DFT results

YOsB2 [Pnma] / DFT-r2SCAN (remark: metallic, and in good metals electrons carry most of the heat) / Pugh ratio (K/G): 1.57 / longitudinal sound velocity vL: 6.29 km/s / shear wave velocity: 3.69 km/s / average speed of sound: 4.09 km/s / Debye temperature θD: 525 K / κL,min: 1.4 W/mK
Cr2Ir [Cmcm] / DFT-PBEsol / density of states N(E) averaged over approximately EF ± 0.2 eV: 1.216 states/eV per atom
MnCo2Al3 [P4/mmm] / DFT-r2SCAN / abs. cross section per particle volume (small sphere in water, 400–700 nm): 18 μm²/μm³ / abs. cross section per particle volume (small sphere in water, 700–1350 nm): 6.3 μm²/μm³
La2Sc2Si2N [I4/mmm] / DFT-r2SCAN / mean Bader effective charge QB of La: 1.39 e / mean Bader effective charge QB of Sc: 1.63 e / mean Bader effective charge QB of Si: -2.08 e / mean Bader effective charge QB of N: -1.89 e
ZnO (zinc monoxide) [F-43m] / an estimate of the branch point (r2SCAN) / charge neutrality level (CNL) measured from the top of the valence band: 2.30 eV
Nb8Zn2C4AsP [Imm2] / DFT-r2SCAN / formation energy: -0.66 eV/atom
Pu3Br3Cl4 [I-43d] / r2SCAN+rVV10 / size of the spin moment per plutonium atom with spin-orbit interaction included: 5.12 Bohr magnetons / spin contribution to the total magnetic moment with SOC: 16.60 μB per formula unit
La11V4O26 [P-1] / r2SCAN+U / minimum vanadium–oxygen bond distance d_min: 1.69 angstrom / minimum lanthanum–oxygen bond distance d_min: 2.29 angstrom
Zr3Ta on amorphous HfO2 / DFT-r2SCAN (remark: a learned potential made the glass; this method failed a lab check: effective work function on HfO₂) / gate electrode EWF: 3.47 eV
hexagonal indium manganite [P6_3cm] / r2SCAN+U and HSE06 / ε∞: 4.90 / ionic dielectric constant: 11.1 / n: 2.21 / birefringence δ: 0.106 / optical reflectivity at photon energies below Eg: 0.143 / clamped-ion polarisability: 7.82 Å³ per formula unit
Pd2CuAl [P4/mmm] / DFT-r2SCAN / average atomic basin volume of palladium from Bader analysis: 18.1 Å^3 / average atomic basin volume of copper from Bader analysis: 11.5 Å^3 / average atomic basin volume of aluminum from Bader analysis: 6.6 Å^3
kesterite-type CZGeS / DFT-r2SCAN / compression modulus: 83 GPa